Task: estimate the optPBE-vdW result for Mg₁₁ScB₄N₁₂ (Cm, no. 8) (distant dopant pair) (remark: doubtful: it includes the strain energy of another functional's geometry).
Answer: E(pair) − E(isolated defects) -0.053 eV